Computed values

1. Pb4SnSSe4 (I4/m): GGA-PBEsol unit cell volume (Z = 2) 550.1 Å³, volume per atom 27.50 Å³